Computed values

barium metatitanate (BaTiO3) (space group #194) / r²SCAN / n-type DOS effective mass: 0.77 m_e / effective density of states at the conduction band edge at 300 K: 1.7e+19 cm^-3 / spacing of the two lowest CBs: 0.37 eV / hole eff. mass: 2.0 m_e / valence band DOS mass: 3.0 m_e / effective DOS N_v (T = 300 K): 1.3e+20 cm^-3
Rh8Co (space group #139) / PET-OMat-S (machine-learned potential) (remark: without LO-TO splitting) / highest-frequency Γ mode without LO–TO splitting: 222 cm-1
Cu5ZnO8 (space group #216), neutral Zn-on-Cu antisite defect (4-fold site), 28 atoms per supercell / PBEsol+DMFT / maximum PM-phase persistent d-shell moment: 1.649 μB / maximum short-time (τ = 0) d-shell moment: 1.726 μB
zircon-type ZrSiO4 (100)/tetragonal CuInSe2 (101) / r²SCAN+rVV10 / interface separation energy: 0.335 J m⁻² / shortest interatomic distance across the interface: 2.20 Å / interfacial dipole energy: -0.00766 eV
x-calcium orthosilicate, conduction electrons / HSE06+SOC / thermopower at 900 K for a doping level of 1e+18 cm⁻³: -549 uV/K / thermopower at 900 K for a doping level of 1e+19 cm⁻³: -353 uV/K / thermopower at 900 K for a doping level of 1e+20 cm⁻³: -169 uV/K
BaLuO6Br (space group P312) / r²SCAN+D4 / min. optical phonon freq. at Γ (imag. as negative): 29.45 cm-1 / relative permittivity ε_r (electronic contribution, averaged over directions): 3.573 / n_avg (long-wavelength limit, mean over directions): 1.890
La2Pd4ZnP3 (space group #115) / r²SCAN / average La Bader charge: 1.63 e / average Pd Bader charge: -0.43 e / average Zn Bader charge: 0.29 e / average P Bader charge: -0.60 e
SrPd2Ge2 (space group #139) / r²SCAN / elastic modulus c11: 143 GPa / elastic modulus c12: 41.1 GPa / elastic modulus c13: 67.2 GPa / elastic modulus c33: 115 GPa / elastic modulus c44: 39.7 GPa / elastic modulus c66: 24.3 GPa